| formula | symmetry | system | theory | calculated band gap [eV] |
|---|---|---|---|---|
| CsPbAs (cesium lead arsenide) | R3m, No. 160 | - | PBEsol | 0.6 |
| intermetallic Ti4IrCo | P4/mmm, No. 123 | [100], [001] shear strain component = +3.6% | vdW-DF | 0.0 |
| ZnAlF5 (zinc aluminum fluoride) | C2/c, No. 15 | - | DD-r2SCANH with spin-orbit coupling | 11.9 |
| ordered In0.2Al0.8P | R3m, No. 160 | - | PBEsol | 1.0 |